DFT results

crystal & space group & theory & result \\
\hline
NdHg & Pm-3m & r²SCAN & volume of the conventional unit cell (Z = 1) 55.40 Å³; volume per atom 27.70 Å³ \\
NbMoGe2Si2 & Amm2 & HSE03 & conventional cell volume 176.2 Å³; number of atoms in the cell 12; volume per atom 14.68 Å³ \\
stishovite (SiO2) & P42/mnm & PET-OMAD-S (machine-learned potential) & cell volume V (6 atoms) 47.18 Å³; volume per atom 7.864 Å³ \\
NbNiCuIn & F-43m & HSEsol & unit cell volume (16 atoms) 231.0 Å³ \\